Compound, Symmetry, Method, Result
Ge4TeSe3, R3m, r2SCAN+rVV10, average Ge Bader charge 0.61 e; average Te Bader charge -0.38 e; average Se Bader charge -0.68 e
C15H14BrNO3, P-1, r2SCAN+rVV10, average C Bader charge 0.26 e; average H Bader charge 0.06 e; average O Bader charge -1.16 e; average N Bader charge -1.29 e; average Br Bader charge -0.07 e
Pt(IO3)4, P-1, r2SCAN+rVV10, average Pt Bader charge 1.73 e; average I Bader charge 2.70 e; average O Bader charge -1.04 e
Rb2PbP2O7, C2/c, r²SCAN, average Rb Bader charge 0.89 e; average Pb Bader charge 1.56 e; average P Bader charge 3.84 e; average O Bader charge -1.57 e
Ni6GaB2, Immm, r²SCAN, average Ni Bader charge 0.02 e; average Ga Bader charge 0.39 e; average B Bader charge -0.24 e
pentlandite-type Co8RuS8, -, r²SCAN, average Co Bader charge 0.53 e; average Ru Bader charge 0.65 e; average S Bader charge -0.61 e
Cs3Tb2Br9, R-3c, r2SCAN+rVV10, average Cs Bader charge 0.87 e; average Tb Bader charge 1.99 e; average Br Bader charge -0.73 e
Rb3Au3Sb2, R-3m, r2SCAN+rVV10, average Rb Bader charge 0.77 e; average Au Bader charge -0.52 e; average Sb Bader charge -0.36 e
LiRaRhF6, P312, r²SCAN, average Li Bader charge 0.92 e; average Ra Bader charge 1.80 e; average Rh Bader charge 1.66 e; average F Bader charge -0.73 e
YHfF7, P21, r²SCAN, average Y Bader charge 2.45 e; average Hf Bader charge 2.94 e; average F Bader charge -0.77 e
Cs2Cu2CrS4, P42/mcm, r²SCAN, average Cs Bader charge 0.80 e; average Cu Bader charge 0.53 e; average Cr Bader charge 1.31 e; average S Bader charge -0.99 e
Cs4ThMo4O16, P2/c, r²SCAN, average Cs Bader charge 0.90 e; average Th Bader charge 2.93 e; average Mo Bader charge 2.70 e; average O Bader charge -1.08 e